WO₂F₂ (space group P-1, #2) | r2SCAN+rVV10 | total spin moment 0.00 μB per formula unit
CoNi₃Cu₄ (space group R3m, #160) | r2SCAN (remark: another spin order may be lower) | total spin moment 3.57 μB per formula unit
Zn₂CoTa₂O₈ (space group C2/c, #15) | r2SCAN+U (remark: the magnetic order is undecided) | total spin moment 3.00 μB per formula unit
BaZrN₂ (space group P4/nmm, #129) | r2SCAN | total spin moment 0.00 μB per formula unit
MgGa₃ZrN₅ (space group R3m, #160) | r2SCAN | total spin moment 0.00 μB per formula unit
TiVO₄ (space group Pmma, #51) | r2SCAN+rVV10 (remark: the magnetic order is undecided) | total spin moment 1.00 μB per formula unit
Na2Mn2S3 (space group C2/c) | r2SCAN | total spin moment 0.00 μB per formula unit
Sr₂(VO)₃(SeO₃)₅ (space group Pnma, #62) | SCAN (remark: in its own antiferromagnetic order) | total spin moment 0.00 μB per formula unit
LaCoGe₃ (space group I4mm, #107) | r2SCAN | total spin moment 0.00 μB per formula unit
Th₂N₂Te (space group I4/mmm, #139) | HSE06 | total spin moment 0.00 μB per formula unit
ZrCu₇Al₅ (space group Imm2, #44) | r2SCAN | total spin moment 0.00 μB per formula unit
CsV₂S₂O (space group P4/mmm, #123) | HSE06 | total spin moment 0.00 μB per formula unit
RuNiAg (space group Fmm2) | AM05 (remark: another spin order may be lower) | total spin moment 1.01 μB per formula unit
BeNiO₂ (space group P3m1, #156) | AM05 (remark: other calculations of this phase find no net moment) | total spin moment 2.00 μB per formula unit
CrMoO₄ (space group I4₁md, #109) | HSE06 | total spin moment 4.00 μB per formula unit
LaMnGa (space group P4/nmm, #129) | MVS (remark: other calculations of this phase find no net moment) | total spin moment 3.41 μB per formula unit
Mg₂V₂O₇ (space group C2/c, #15) | r2SCAN | total spin moment 0.00 μB per formula unit
CaMg₇Cd₂₄Te₃₂ (space group Fmm2, #42) | HSEsol | total spin moment 0.00 μB per formula unit
InGaN2 (space group Pna21) | LDA | total spin moment 0.00 μB per formula unit
HfNi5 (space group F-43m) | SCAN (remark: doubtful) | total spin moment 1.64 μB per formula unit
elpasolite Na₂LiAlH₆ | r2SCAN | total spin moment 0.00 μB per formula unit
K₃AuO (space group Pm-3m, #221) | r2SCAN+rVV10 | total spin moment 0.00 μB per formula unit
Fe₂PtPd (space group Pmmm, #47) | PBE (remark: another spin order may be lower) | total spin moment 6.58 μB per formula unit
CoIr₂Ni₃GeSi₅ (space group Pmm2, #25) | PBEsol | total spin moment 0.48 μB per formula unit
Zr₂Nb₃Ga₃Sn (space group P6₃/mcm, #193) | PBE | total spin moment 0.00 μB per formula unit
BiPaO₄ (space group P4/mmm, #123) | r2SCAN | total spin moment 0.00 μB per formula unit
Cu2GeTe2S (space group Cc) | r2SCAN | total spin moment 0.00 μB per formula unit
Cs₂LiUCl₆ (space group Fm-3m, #225) | r2SCAN+U | total spin moment 3.0 μB per formula unit
ErCoGa (space group Pnma) | r2SCAN (remark: 4f moments left out) | total spin moment 0.00 μB per formula unit
ReTeSe (space group F-43m, #216) | r2SCAN | total spin moment 0.00 μB per formula unit
ZnMo₂O₆ (space group P321, #150) | r2SCAN | total spin moment 2.00 μB per formula unit
MgCd₃Te₄ (space group P-43m, #215) | r2SCAN+rVV10 | total spin moment 0.00 μB per formula unit